First-principles data

r2SCAN+U+rVV10 predicts that tetragonal Rb2WI2Br4 [No. 139] has a mean Bader charge (Rb) of 0.86 e, a mean Bader charge (W) of 1.72 e, a mean Bader charge (I) of -0.54 e and a mean Bader charge (Br) of -0.59 e. r2SCAN+rVV10 gives triclinic cesium mercury gold bromide CsHg2AuBr8 [No. 2] a mean Bader charge (Cs) of 0.87 e, a mean Bader charge (Hg) of 0.69 e, a mean Bader charge (Au) of 0.55 e and a mean Bader charge (Br) of -0.35 e. DFT-r2SCAN predicts that orthorhombic intermetallic Hf3V2Al6 [No. 59] has a mean Bader charge (Hf) of 1.07 e, a mean Bader charge (V) of 0.09 e and a mean Bader charge (Al) of -0.57 e. DFT-r2SCAN predicts that orthorhombic intermetallic Rh5Al6 [No. 71] has a mean Bader charge (Rh) of -2.39 e and a mean Bader charge (Al) of 1.99 e.